crystal, symmetry, functional, lowest principal piezoelectric d coefficient (E ∥ polar axis) [pC/N], maximum thickness-shear electromechanical coupling coefficient k² [%], "maximum e31,f [C m⁻²]", "highest thin-film figure of merit for energy harvesting (e31,f²/ε) [GPa]"
ordered Cd0.2Zn0.8O, Cmc21, r2SCAN, -8.2, 19.0, 1.55, 22.8